First-principles data

RPA+ on r2SCAN's orbitals predicts that diffusion of interstitial platinum in zinc-blende BN (charge state 0) (remark: r2SCAN's own value at that k-point differs by 0.36 eV from that with the cell's usual sampling, so the defect's levels disperse or its state differs; this method missed its lab check) has a migration energy for three-dimensional diffusion of 4.11 eV.
HSE06 on a learned potential's paths predicts that Ba migration by the vacancy mechanism in Ba4Nb2O9 (P63/m) (charge: 2, path: the easiest) has a diffusion barrier of 0.95 eV.
RPA+ on HSE06's orbitals gives diffusion of interstitial lithium in zinc-blende ZnS (charge state +1) (remark: this method missed its lab check) a migration energy for three-dimensional diffusion of 0.62 eV.
hybrid DFT (HSE06) predicts that Cu migration by the interstitial mechanism in Si (Fd-3m) (diamond-cubic, charge 0, unpaired electrons: 1) (remark: At the lowest form or the saddle a carrier is only weakly bound, and spreads over much of the supercell) has a migration barrier in all three dimensions of 0.24 eV.
r2SCAN on a learned potential's paths gives In migration by the vacancy mechanism in In2O3 (Pbcn) (charge: 3, path: the easiest) a diffusion barrier of 0.92 eV.
hybrid DFT (HSE06) predicts that diffusion of interstitial magnesium in AlN (charge state +2) has a barrier to migration along the (0 0 1) plane of 1.84 eV.
hybrid DFT (HSE06) gives Li migration by the interstitial mechanism in InGaZnO4 (ordered crystalline, charge +1) (remark: this method missed its lab check) a migration barrier along [0 1 0] of 0.31 eV.
hybrid DFT (HSE06) predicts that diffusion of interstitial molybdenum in GaAs (charge state 0) (remark: If the spin changes on the way, to 4 unpaired electrons, the barrier in r2SCAN could be as low as 1.26 eV; If the spin changes on the way, to 4 unpaired electrons, the barrier in HSE06 could be as low as 1.27 eV; If the spin changes on the way, to 2 unpaired electrons, the barrier in r2SCAN in the smaller cell could be as low as 1.69 eV) has a migration energy for three-dimensional diffusion of 2.16 eV.
DFT (r2SCAN) gives V_In-mediated Ca_In diffusion in InP (charge state -4) (remark: The guest and the vacancy have formal charges of one sign, so they may repel, and be kept together only by the definition) a migration barrier in all three dimensions of 1.72 eV and a max. ETS over solute jumps of 0.25 eV.
hybrid DFT (HSE06) predicts that diffusion of interstitial phosphorus in ZnO (charge state +5) (remark: r2SCAN's barrier changed by +0.45 eV from the smaller supercell to the larger, so it may not be converged in the cell's size; In r2SCAN another form that isn't compact lies up to 0.2 eV below the one that the barrier counts from) has a migration barrier in all three dimensions of 2.83 eV.
r2SCAN on a learned potential's paths gives vacancy-mediated oxygen self-diffusion in In7GaO12 (C2/c) (ion charge: -2, path: the easiest) a diffusion barrier of 0.99 eV.
r2SCAN+rVV10 on a learned potential's paths gives Te migration by the vacancy mechanism in Nb2Te3 (C2/m) (path: the easiest) a diffusion barrier of 1.41 eV.
DFT (r2SCAN) gives V_Nb-mediated In_Nb diffusion in Nb a migration barrier in all three dimensions of 0.66 eV, a max. ETS over solute jumps of 0.56 eV, a diffusion activation energy Q of 3.14 eV, a vacancy formation energy (VFE) of 2.82 eV and a binding energy between a solute atom and a vacancy (positive if favourable) of 0.35 eV.
hybrid DFT (HSE06) gives diffusion of interstitial ruthenium in bulk 2H-WS2 (charge state 0, unpaired electrons: 2) a barrier to migration along the (0 0 1) plane of 0.87 eV.
RPA+ on r2SCAN's orbitals predicts that diffusion of interstitial ruthenium in 4H-SiC (charge state 0) (remark: this method missed its lab check) has a hopping barrier within the (0 0 1) plane of 1.71 eV.
CCSD(T) embedded in RPA+ gives H migration by the interstitial mechanism in BAs (zinc-blende, charge +1) (remark: The region's orbitals weren't clearly set apart from the rest in both structures, so the two regions may not be alike; The program warned of embedding_orbital_count_uncertain; this method missed its lab check) a migration energy for three-dimensional diffusion of 0.72 eV.
RPA+ on HSE06's orbitals gives diffusion of interstitial chromium in AlAs (charge state +1, unpaired electrons: 5) a migration energy for three-dimensional diffusion of 0.74 eV.
HSE06 on a learned potential's paths predicts that vacancy-mediated lead self-diffusion in orthorhombic PbCl2 (ion charge: 2, path: the easiest) has a diffusion barrier of 0.81 eV.
hybrid DFT (HSE06) gives V_O-mediated N_O diffusion in β-Ga2O3 (charge state +1) (remark: this method missed its lab check) a migration barrier along [0 1 0] of 2.40 eV.
hybrid DFT (HSE06) predicts that vacancy-mediated iodine self-diffusion in rock-salt RbI (charge state +1) has a 1NN hop barrier (d = 5.23 Å) of 0.59 eV.
hybrid DFT (HSE06) gives diffusion of interstitial sodium in ordered ferroelectric HfZrO4 (charge state +1) a migration barrier along [1 0 0] of 2.02 eV.
RPA+ on r2SCAN's orbitals gives N migration by the interstitial mechanism in GaSb (zinc-blende, charge 0, unpaired electrons: 1) (remark: The search reached its limit of time before it had tried every likely hop, so a lower path is likelier than usual; The final single points moved r2SCAN's barrier by +0.23 eV, so it depends on the k-points, or on which electronic state a run finds; r2SCAN's gap at that k-point is only 0.47 eV in one structure, and the RPA is unsure at small gaps; The program warned of lost_moment) a migration energy for three-dimensional diffusion of 0.68 eV.
RPA+ on r2SCAN's orbitals predicts that N migration by the vacancy mechanism in Sc2O3 (bixbyite, on O's site, paired with a vacancy of O, charge -1) (remark: this method missed its lab check) has a migration energy for three-dimensional diffusion of 3.01 eV.
HSE06 on a learned potential's paths gives vacancy-mediated oxygen self-diffusion in rutile GeO2 (P42/mnm) (ion charge: -2, path: the easiest) a diffusion barrier of 1.68 eV.